{"formula": "vanadium phosphide (VP)", "sg": "I4₁md", "xc": "r2SCAN", "formation energy relative to the convex hull [meV/atom]": 28, "energy of cohesion [eV/atom]": 4.92, "DOS at EF [per eV per atom]": 0.13, "bare electronic specific heat coefficient γ [mJ/(mol K²)]": 0.60, "theoretical density [g cm⁻³]": 5.16, "experimental value": "VP (hexagonal, P63/mmc): density 4.7 g/cm³"}
{"formula": "amorphous Ge27Se26Te26S21", "xc": "r2SCAN+rVV10", "remark": "a learned potential made the glass", "phonon entropy Sph (T = 300 K) [k_B per atom]": 4.76, "phonon zero-point energy [meV/atom]": 30.0}
{"formula": "In₄Sr₃Zn₂", "sg": "C2/m", "xc": "r2SCAN", "formation energy relative to the convex hull [meV/atom]": 27, "energy of cohesion [eV/atom]": 2.47, "DOS at EF [per eV per atom]": 0.40, "bare electronic specific heat coefficient γ [mJ/(mol K²)]": 8.55, "theoretical density [g cm⁻³]": 5.50}
{"formula": "cobalt digermanide (CoGe2)", "sg": "Fm3̄m", "xc": "PBEsol", "mean linear expansion coefficient α at 300 K [ppm/°C]": 12.37, "Grüneisen γ(300 K)": 1.955, "heat capacity Cp at 300 K [J/(mol K)]": 72.81, "S(298.15 K) [J/(mol K)]": 96.27}
{"formula": "Ti5CrFe4", "sg": "P4/mmm", "xc": "r2SCAN", "formation energy relative to the convex hull [meV/atom]": 27, "energy of cohesion [eV/atom]": 4.71, "DOS at EF [per eV per atom]": 0.43, "bare electronic specific heat coefficient γ [mJ/(mol K²)]": 10.2, "theoretical density [g cm⁻³]": 6.56}
{"formula": "Y2Co2Sn2C", "sg": "C2/m", "xc": "r2SCAN", "formation energy relative to the convex hull [meV/atom]": 40, "energy of cohesion [eV/atom]": 5.00, "DOS at EF [per eV per atom]": 0.53, "bare electronic specific heat coefficient γ [mJ/(mol K²)]": 8.75, "theoretical density [g cm⁻³]": 6.95, "DFT+SOC formation energy [eV/atom]": -0.452}
{"formula": "In2Te5", "sg": "I4/m", "xc": "r2SCAN", "S(298.15 K) [J/(mol K)]": 332.78}
{"formula": "Ag₄CuNi₄", "sg": "C2/m", "xc": "PBEsol+DMFT", "Sommerfeld constant [mJ/(mol K²)]": 52.803}